{"compound": "monoclinic Pb₃Zr₂TiO₉", "space_group": "#8", "system": "p-type conduction", "method": "r2SCAN + spin-orbit coupling", "Seebeck coefficient at 600 K (doping 1e+18 per cm³) [μV/K]": 612, "Seebeck coefficient at 600 K (doping 1e+19 per cm³) [μV/K]": 414, "Seebeck coefficient at 600 K (doping 1e+20 per cm³) [μV/K]": 222, "Seebeck coefficient at 600 K (doping 1e+21 per cm³) [μV/K]": 91}
{"compound": "tetragonal SrCa₂BN₃", "space_group": "#123", "system": "p-type conduction", "method": "HSE06 + spin-orbit coupling", "Seebeck coefficient at 600 K (doping 1e+18 per cm³) [μV/K]": 637, "Seebeck coefficient at 600 K (doping 1e+19 per cm³) [μV/K]": 440, "Seebeck coefficient at 600 K (doping 1e+20 per cm³) [μV/K]": 247, "Seebeck coefficient at 600 K (doping 1e+21 per cm³) [μV/K]": 77}
{"compound": "PbSb2O6-type CaSb₂O₆", "system": "electron transport", "method": "HSE06 + spin-orbit coupling", "Seebeck coefficient at 600 K (doping 1e+18 per cm³) [μV/K]": -470, "Seebeck coefficient at 600 K (doping 1e+19 per cm³) [μV/K]": -275, "Seebeck coefficient at 600 K (doping 1e+20 per cm³) [μV/K]": -108}
{"compound": "NdSeF", "space_group": "P4/nmm", "system": "electrons", "method": "r2SCAN + spin-orbit coupling", "Seebeck coefficient at 600 K (doping 1e+18 per cm³) [μV/K]": -480, "Seebeck coefficient at 600 K (doping 1e+19 per cm³) [μV/K]": -285, "Seebeck coefficient at 600 K (doping 1e+20 per cm³) [μV/K]": -114}